Simulation summary

compound, space group, method, result
WTiSi, Pmmn, r²SCAN, unit cell volume 92.53 Å³; number of formula units Z 2
Sr3YSi4, Cm, r²SCAN, unit cell volume (16 atoms) 415.9 Å³
BaLaRu2Ge2, P4mm, r²SCAN, unit cell volume 149.0 Å³; number of atoms in the cell 6
RuSi2P4, Cm, r²SCAN, unit cell volume (Z = 2) 229.0 Å³
nepheline (KNa3Al4Si4O16), -, r²SCAN, unit cell volume 720.2 Å³; number of formula units Z 2; volume per atom 12.86 Å³
GaAlPAs, Cm, PET-OMAD-S+D3(BJ) (machine-learned potential), unit cell volume 167.4 Å³; number of formula units Z 2
TaIr3Al2, P6_3/mmc, GGA-PBEsol, unit cell volume 177.5 Å³; number of atoms in the cell 12
MgInSnSb, P4mm, SevenNet-l3i5 (machine-learned potential), unit cell volume 104.6 Å³; number of formula units Z 1
TaGa2Al, I4/mmm, GGA-PBEsol, unit cell volume 122.7 Å³; number of atoms in the cell 8
CaZn7O8, P3m1, HSE06, unit cell volume 200.3 Å³; number of formula units Z 1
Co2NiCu2Al5, P4mm, GGA-PBEsol, unit cell volume 120.0 Å³; number of formula units Z 1; volume per atom 12.00 Å³
RaCaScSbO6, F-43m, HSE06, unit cell volume (40 atoms) 542.4 Å³